First-principles data

Calculations on O3-NaRhO2 (No. 166) with DFT-PBE yield a unit-cell volume (hexagonal axes, Z = 3) of 135.0 Å³.

Calculations on hexagonal HfNi6Ge6 (No. 191) with DFT-PBEsol yield a unit cell volume of 169.9 Å³ and a number of atoms in the cell of 13.

Calculations on rhombohedral AgLaPtAu (No. 160) with revTPSS yield a volume of the conventional unit cell (hexagonal axes) of 260.5 Å³ and a number of atoms in the cell of 12.

With hybrid DFT (HSE06), we obtain for orthorhombic Tb3ZrAs4 (No. 65) a unit cell volume of 375.4 Å³ and a number of formula units Z of 2.

With r2SCAN+rVV10, we obtain for triclinic C4H10BaN8O6 (No. 2) a conventional cell volume (Z = 2) of 569.0 Å³.

With r2SCAN+rVV10, we obtain for monoclinic RbUTe2Cl (No. 11) a cell volume (Z = 2) of 376.9 Å³.

Calculations on tetragonal Zr2TiC2 (No. 127) with PET-OMAD-S (machine-learned potential) yield a unit-cell volume of 126.7 Å³ and a number of atoms in the cell of 10.

With DFT (r2SCAN), we obtain for cubic sodium nickel fluoride (No. 221) a unit-cell volume (5 atoms) of 60.29 Å³.

With DFT (r2SCAN), we obtain for LaPt3 (Pm-3m) a cell volume V of 74.84 Å³ and a number of atoms in the cell of 4.

With HSE03, we obtain for rhombohedral YB (No. 166) a volume of the unit cell (hexagonal axes) of 205.9 Å³ and a number of atoms in the cell of 12.

Calculations on orthorhombic Ta8In2SnPbC4 (No. 44) with DFT-PBEsol yield a unit-cell volume (Z = 2) of 496.1 Å³.

With DFT-PBEsol, we obtain for Ca3Ag2Ga (P4/mmm) a volume of the unit cell (Z = 1) of 143.6 Å³.